First-principles data

[GGA-PBEsol] SrBe2CrN4 (P31c), compare: mixture: V_PBEsol = 11.93 A^3/atom, formation energy calculated with the PBEsol functional = -0.895 eV per atom